LaNi2AsN (Cmcm); r²SCAN; unit-cell volume 291.2 Å³; number of formula units Z 4
NbSiCSn (Pmm2); PBE; unit-cell volume 69.46 Å³; number of formula units Z 1; volume per atom 17.37 Å³
YZn2Sn (P4/mmm); r²SCAN; unit-cell volume (Z = 1) 81.88 Å³
Eu2STe (P4/mmm); r²SCAN; unit-cell volume 122.6 Å³; number of formula units Z 1
HfRu2IrO8 (Pmmm); PBE; unit-cell volume (Z = 1) 135.8 Å³
HoMnO3 (P63cm); vdW-DF3-opt2; unit-cell volume (Z = 6) 364.2 Å³
MgO (Pm-3m); PBEsol; unit-cell volume (Z = 1) 18.29 Å³; volume per atom 9.145 Å³
Hf8Ni (I4/mmm); PBEsol; unit-cell volume (18 atoms) 359.1 Å³; volume per atom 19.95 Å³
La2AuO2F3 (P-3m1); HSE06; unit-cell volume 129.0 Å³; number of atoms in the cell 8
Pt4P3N5 (R3); MACE-MPA-0 (machine-learned potential); unit-cell volume (hexagonal axes, Z = 3) 453.1 Å³
Li3Mn2Sc3O8 (P3m1); r2SCAN+U; unit-cell volume (16 atoms) 173.3 Å³
gallium monosulfide (Fm-3m); PBEsol; unit-cell volume (8 atoms) 139.5 Å³
RbKNaBi (F-43m); r²SCAN; unit-cell volume (16 atoms) 581.2 Å³
Co3NiAl2 (Amm2); PBEsol; unit-cell volume 134.3 Å³; number of atoms in the cell 12
Mo2Re2FeCoGa2 (P-4m2); PBEsol; unit-cell volume 108.2 Å³; number of formula units Z 1
Pb3TeSe2 (P-3m1); r2SCAN+rVV10; unit-cell volume 184.3 Å³; number of formula units Z 1
Ta4WZrC6 (P3m1); PBEsol; unit-cell volume 133.1 Å³; number of formula units Z 1; volume per atom 11.09 Å³
Ba3Sr2La10Al6Mo4O35 (Immm); r²SCAN; unit-cell volume 1562 Å³; number of atoms in the cell 120; volume per atom 13.02 Å³
nickel disilicide (Fm-3m); GFN1-xTB (tight binding); unit-cell volume (Z = 4) 179.5 Å³
InScS3 (P63/mmc); PBEsol; unit-cell volume (10 atoms) 227.0 Å³
calcium dichloride (R-3m); PET-MAD-S 1.6+D3(BJ) (machine-learned potential); unit-cell volume (hexagonal axes) 245.9 Å³; number of formula units Z 3; volume per atom 27.32 Å³
B1 indium(III) phosphide; r²SCAN; unit-cell volume 165.9 Å³; number of atoms in the cell 8; volume per atom 20.74 Å³
In2CS (R3m); r2SCAN+rVV10; unit-cell volume (hexagonal axes) 248.8 Å³; number of formula units Z 3; volume per atom 20.73 Å³
RhCu3 (I4/mmm); PBEsol; unit-cell volume 95.97 Å³; number of formula units Z 2; volume per atom 12.00 Å³
LiCu3TiTe4 (P-43m); WC; unit-cell volume (9 atoms) 218.1 Å³; volume per atom 24.23 Å³
vacancy-ordered double perovskite cesium hexachlorostannate(IV); MACE-MPA-0 (machine-learned potential); unit-cell volume 1247 Å³; number of formula units Z 4; volume per atom 34.63 Å³
Sb8Te11S (Pm); PET-OMat-S+D3(BJ) (machine-learned potential); unit-cell volume 624.7 Å³; number of formula units Z 1
Mo2N3 (P-6m2); r2SCAN+rVV10; unit-cell volume 48.25 Å³; number of atoms in the cell 5; volume per atom 9.650 Å³
Hf2ZrN4 (Cmcm); HSE06; unit-cell volume (Z = 4) 333.8 Å³
zirconium mononitride (P-6m2); PBE; unit-cell volume (Z = 1) 24.95 Å³; volume per atom 12.48 Å³
MoSi2-type Ti2Pd; LDA; unit-cell volume 90.36 Å³; number of formula units Z 2
2H-tungsten telluride; rev-vdW-DF2; unit-cell volume 159.3 Å³; number of formula units Z 2